DFT results

When CaFe₂P₄O₁₄ in P1̄ is calculated with r²SCAN+U, the unit-cell volume (21 atoms) is 252.0 Å³ and the volume per atom is 12.00 Å³. We ran r²SCAN+rVV10 on BiAgS₂ in R3̄m and found that its unit cell volume (hexagonal axes, Z = 3) is 262.3 Å³. We ran r²SCAN on HgKSe in C2/m and found that its cell volume is 372.3 Å³ and its number of formula units Z is 4. When Sn₃Fe₂Eu₃ in Cmcm is calculated with PBE+U, the unit cell volume (Z = 4) is 858.2 Å³.